Simulation summary

## Fm-3m SnTe(110) on I-42d CuInSe2(101)
r²SCAN+rVV10 with HSE06 band edges results
valence band offset E_v(SnTe) − E_v(CuInSe2): 0.674 eV
conduction band offset E_c(SnTe) − E_c(CuInSe2): 0.187 eV

## cubic CuI(110) on an AlInAs2(112) [zincblende (110)] substrate, lattice match 2
r²SCAN+rVV10 results
remark: not checked against measurements
valence band offset E_v(CuI) − E_v(AlInAs2): 0.37 eV
conduction band offset E_c(CuI) − E_c(AlInAs2): 0.78 eV

## Fm-3m MgSe(100) on Pnma YCrO3(001)
r²SCAN+rVV10 with HSE06 band edges results
valence band offset E_v(MgSe) − E_v(YCrO3): 1.05 eV
conduction band offset E_c(MgSe) − E_c(YCrO3): -0.845 eV

## PbS(111) on an Y3TaO7(110) substrate
r²SCAN+rVV10 with HSE06 band edges results
valence band offset E_v(PbS) − E_v(Y3TaO7): 2.23 eV

## Rb2Se(111) on a SrN2O6(111) substrate
r²SCAN+rVV10 with HSE06 band edges results
valence band offset E_v(Rb2Se) − E_v(SrN2O6): 4.78 eV
conduction band offset E_c(Rb2Se) − E_c(SrN2O6): 1.63 eV

## Si(111) on a HfSiO4(100) substrate
r²SCAN+rVV10 with HSE06 band edges results
valence band offset E_v(Si) − E_v(HfSiO4): 5.05 eV
conduction band offset E_c(Si) − E_c(HfSiO4): -1.13 eV

## Tm2O3(110) on a HfS3(001) substrate
r²SCAN+rVV10 with HSE06 band edges results
remark: 4f levels left out
valence band offset E_v(Tm2O3) − E_v(HfS3): 0.558 eV
conduction band offset E_c(Tm2O3) − E_c(HfS3): 4.27 eV

## CaSe(100) on a hexagonal MoTe2(0001) substrate
r²SCAN+rVV10 with HSE06 band edges results
valence band offset E_v(CaSe) − E_v(MoTe2): -0.166 eV
conduction band offset E_c(CaSe) − E_c(MoTe2): 1.47 eV

## CaZn2As2(0001) on a monoclinic HfZrO4(001) [ferroelectric hafnia (100)] substrate
r²SCAN+rVV10 with HSE06 band edges results
valence band offset E_v(CaZn2As2) − E_v(HfZrO4): 4.40 eV
conduction band offset E_c(CaZn2As2) − E_c(HfZrO4): -0.10 eV

## P63/mmc MoSe2(0001) on P63mc ZnO(11-20), fit 3
r²SCAN+rVV10 with HSE06 band edges results
valence band offset E_v(MoSe2) − E_v(ZnO): 1.34 eV
conduction band offset E_c(MoSe2) − E_c(ZnO): 0.217 eV

## Fddd Ag2SO4(011) on Fd-3m Ge(110)
r²SCAN+rVV10 with HSE06 band edges results
valence band offset E_v(Ag2SO4) − E_v(Ge): -2.18 eV
conduction band offset E_c(Ag2SO4) − E_c(Ge): 0.314 eV

## AlSb(110) on a cubic CuI(110) substrate
r²SCAN+rVV10 with HSE06 band edges results
remark: not checked against measurements
valence band offset E_v(AlSb) − E_v(CuI): 0.76 eV
conduction band offset E_c(AlSb) − E_c(CuI): -0.24 eV

## YI3(0001) on a MgGeO3(110) substrate
r²SCAN+rVV10 with HSE06 band edges results
valence band offset E_v(YI3) − E_v(MgGeO3): 1.14 eV
conduction band offset E_c(YI3) − E_c(MgGeO3): -0.0650 eV

## SrSe(100) on a Ca4P2O(001) substrate, lattice match 2
r²SCAN+rVV10 with HSE06 band edges results
valence band offset E_v(SrSe) − E_v(Ca4P2O): -1.10 eV
conduction band offset E_c(SrSe) − E_c(Ca4P2O): -0.195 eV

## Si3Ge(210) [diamond structure (310)] on a CdSiAs2(110) substrate
r²SCAN+rVV10 with HSE06 band edges results
valence band offset E_v(Si3Ge) − E_v(CdSiAs2): 0.604 eV
conduction band offset E_c(Si3Ge) − E_c(CdSiAs2): -0.0247 eV

## CeO2(111) on a Rb2S3(110) substrate
r²SCAN+rVV10 with HSE06 band edges results
valence band offset E_v(CeO2) − E_v(Rb2S3): -2.26 eV
conduction band offset E_c(CeO2) − E_c(Rb2S3): -1.18 eV

## trigonal SiO2(10-10) on a CuInSe2(101) substrate
r²SCAN+rVV10 with HSE06 band edges results
valence band offset E_v(SiO2) − E_v(CuInSe2): -3.50 eV
conduction band offset E_c(SiO2) − E_c(CuInSe2): 3.63 eV

## cubic CuI(110) on a CuAlTe2(110) substrate, lattice match 2
r²SCAN+rVV10 results
remark: this method missed its lab check
valence band offset E_v(CuI) − E_v(CuAlTe2): 0.20 eV
conduction band offset E_c(CuI) − E_c(CuAlTe2): 0.17 eV

## RuSb2(010) on a CaF2(111) substrate
r²SCAN+rVV10 with HSE06 band edges results
valence band offset E_v(RuSb2) − E_v(CaF2): 4.33 eV
conduction band offset E_c(RuSb2) − E_c(CaF2): -4.64 eV

## P-4m2 AlInP2(100) [zincblende (110)] on I-42d CdSnP2(110)
r²SCAN+rVV10 with HSE06 band edges results
remark: not checked against measurements
valence band offset E_v(AlInP2) − E_v(CdSnP2): -0.36 eV
conduction band offset E_c(AlInP2) − E_c(CdSnP2): 0.62 eV

## Rb2HgO2(001) on a hexagonal BN(0001) substrate
r²SCAN+rVV10 with HSE06 band edges results
valence band offset E_v(Rb2HgO2) − E_v(BN): 2.85 eV
conduction band offset E_c(Rb2HgO2) − E_c(BN): 0.728 eV

## InN(10-10) on a Bi2MoO6(110) substrate
r²SCAN+rVV10 with HSE06 band edges results
valence band offset E_v(InN) − E_v(Bi2MoO6): 1.19 eV
conduction band offset E_c(InN) − E_c(Bi2MoO6): -1.17 eV

## hexagonal BN(0001) on a HgCdTe2(001) [zincblende (100)] substrate
r²SCAN+rVV10 with HSE06 band edges results
valence band offset E_v(BN) − E_v(HgCdTe2): -2.10 eV
conduction band offset E_c(BN) − E_c(HgCdTe2): 2.98 eV

## R-3c TeO3(0001) on R-3c Al2O3(0001), fit 2
r²SCAN+rVV10 with HSE06 band edges results
valence band offset E_v(TeO3) − E_v(Al2O3): -0.205 eV
conduction band offset E_c(TeO3) − E_c(Al2O3): -5.25 eV

## PtS2(0001) on a TeO3(0001) substrate
r²SCAN+rVV10 with HSE06 band edges results
valence band offset E_v(PtS2) − E_v(TeO3): 2.72 eV
conduction band offset E_c(PtS2) − E_c(TeO3): 0.78 eV

## BaCu2S2(001) on a BaZnOS(010) substrate
r²SCAN+rVV10 with HSE06 band edges results
valence band offset E_v(BaCu2S2) − E_v(BaZnOS): 1.40 eV
conduction band offset E_c(BaCu2S2) − E_c(BaZnOS): 0.05 eV

## Pn-3m Cu2O(110) on F-43m BAs(110)
r²SCAN+rVV10 with HSE06 band edges results
valence band offset E_v(Cu2O) − E_v(BAs): -0.359 eV
conduction band offset E_c(Cu2O) − E_c(BAs): -0.161 eV

## P21/c Ag2SiS3(10-1) on P3m1 CuScS2(11-20)
r²SCAN+rVV10 with HSE06 band edges results
valence band offset E_v(Ag2SiS3) − E_v(CuScS2): -0.440 eV
conduction band offset E_c(Ag2SiS3) − E_c(CuScS2): 0.219 eV

## Fm-3m BaO(100) on F-43m GaN(100)
r²SCAN+rVV10 with HSE06 band edges results
valence band offset E_v(BaO) − E_v(GaN): -1.32 eV
conduction band offset E_c(BaO) − E_c(GaN): -1.10 eV

## Fm-3m CaF2(111) on Fddd Ag2SO4(001)
r²SCAN+rVV10 with HSE06 band edges results
valence band offset E_v(CaF2) − E_v(Ag2SO4): -3.01 eV
conduction band offset E_c(CaF2) − E_c(Ag2SO4): 3.32 eV

## AgInTe2(001) on an Ag2O(100) substrate
r²SCAN+rVV10 with HSE06 band edges results
valence band offset E_v(AgInTe2) − E_v(Ag2O): 0.07 eV
conduction band offset E_c(AgInTe2) − E_c(Ag2O): -0.16 eV

## Sb2S3(100) on a NaYS2(10-14) substrate
r²SCAN+rVV10 with HSE06 band edges results
valence band offset E_v(Sb2S3) − E_v(NaYS2): -0.04 eV
conduction band offset E_c(Sb2S3) − E_c(NaYS2): -1.43 eV